Within r²SCAN+rVV10 with HSE06 band edges, N$_\text{Sb}$ in Sr$_5$Al$_2$Sb$_6$ (Pnma, orthorhombic) (Wyckoff 8d, x = 0.17, y = 0.56, z = 0.17, optimal growth conditions for forming this defect) is found to have a formation energy with Fermi level at valence band top (charge 0) of 2.88 eV, a formation energy with Fermi level at valence band top (charge -1) of 4.23 eV and a formation energy with Fermi level at valence band top (charge -2) of 5.70 eV.